First-principles data

Crystal, Space group, Method, V/N [Å3/atom]
monoclinic CdSb2S3I2, #12, r2SCAN+rVV10, 29.6
trigonal Na3TlF6, #163, r²SCAN, 15.1